Calculated properties

cubic perovskite PbMoO3 (#221) by PET-MAD-S 1.6 (machine-learned potential) → volume of the unit cell 63.46 Å³, number of formula units Z 1
rock-salt YAs (#225) by DFT-PBEsol → volume of the unit cell 190.1 Å³, number of formula units Z 4, volume per atom 23.77 Å³
Sr2Ni2GeP (#4) by DFT-r2SCAN → volume of the unit cell 246.6 Å³, number of formula units Z 2
K2RbBi (Fm-3m) by PET-MAD-S 1.6 (machine-learned potential) → volume of the unit cell 648.1 Å³, number of formula units Z 4
Ag (Fm-3m) by PBE+D3(BJ) → volume of the unit cell 67.47 Å³, number of atoms in the cell 4, volume per atom 16.87 Å³
sillimanite (Al2SiO5) by DFT-PBEsol → volume of the unit cell (Z = 4) 333.0 Å³
GeO(OH)2 (P21) by r2SCAN+rVV10 → volume of the unit cell 90.84 Å³, number of formula units Z 2
Sr2In2O5 (P4/mmm) by MACE-MPA-0 (machine-learned potential) → volume of the unit cell (9 atoms) 144.0 Å³, volume per atom 16.01 Å³
Pt2Pd4Ge2Si (Pm) by PET-OMat-S (machine-learned potential) → volume of the unit cell (Z = 1) 137.7 Å³
InPbBi (#186) by r2SCAN+rVV10 → volume of the unit cell (6 atoms) 179.9 Å³
Ag2In2SnSb (#115) by MACE-MPA-0 (machine-learned potential) → volume of the unit cell (6 atoms) 157.5 Å³
Ag3NbS2Se2 (#35) by DFT-HSE06 → volume of the unit cell 473.9 Å³, number of formula units Z 2
RbNaTiS3 (#63) by r2SCAN+rVV10 → volume of the unit cell (Z = 4) 613.7 Å³
Rb2Sb2TeSe3 (P1) by DFT-r2SCAN → volume of the unit cell 312.2 Å³, number of atoms in the cell 8
AuAg9Bi2 (Cmmm) by PET-MAD-S 1.6 (machine-learned potential) → volume of the unit cell (24 atoms) 466.1 Å³
Sc2Zr2Se3S3 (#6) by HISS → volume of the unit cell (10 atoms) 229.2 Å³
Zr2RhAl3 (#194) by DFT-r2SCAN → volume of the unit cell 205.3 Å³, number of atoms in the cell 12
WMoN (R3m) by DFT-PBEsol → volume of the unit cell (hexagonal axes, 9 atoms) 106.4 Å³
ordered Hg0.5Zn0.5Te (#160) by DFT-PBE → volume of the unit cell (hexagonal axes, 12 atoms) 397.0 Å³, volume per atom 33.08 Å³
TaNiIr2 (#63) by DFT-r2SCAN → volume of the unit cell (16 atoms) 224.3 Å³
Rb2MgCl4 (#139) by r2SCAN+rVV10 → volume of the unit cell 394.2 Å³, number of formula units Z 2, volume per atom 28.16 Å³
LuHfTaO6 (#7) by DFT-r2SCAN → volume of the unit cell (18 atoms) 211.1 Å³
TiFeIr6 (#187) by DFT-PBEsol (remark: not the ground state) → volume of the unit cell (Z = 1) 109.7 Å³
SrLaAgTe2S (#63) by r2SCAN+rVV10 → volume of the unit cell 702.2 Å³, number of atoms in the cell 24
TaNbW4 (#164) by DFT-r2SCAN → volume of the unit cell 98.76 Å³, number of formula units Z 1
La3CoAg (#12) by DFT-r2SCAN → volume of the unit cell (Z = 4) 562.2 Å³, volume per atom 28.11 Å³
CsCl-type PdAl by DFT-HSE06 → volume of the unit cell (2 atoms) 28.46 Å³
Ni7Au2 (#162) by GAM → volume of the unit cell 116.8 Å³, number of formula units Z 1
Pt5GaP (P4/mmm) by rev-vdW-DF2 → volume of the unit cell 107.3 Å³, number of atoms in the cell 7, volume per atom 15.33 Å³
TiNb2Co4Ge4 (#44) by MACE-MPA-0 (machine-learned potential) → volume of the unit cell (Z = 2) 307.6 Å³
Sr3Zn3BiAs2H3 (#146) by DFT-r2SCAN → volume of the unit cell (hexagonal axes) 716.3 Å³, number of formula units Z 3
BaSrPtCl (P21/m) by DFT-r2SCAN → volume of the unit cell 247.1 Å³, number of formula units Z 2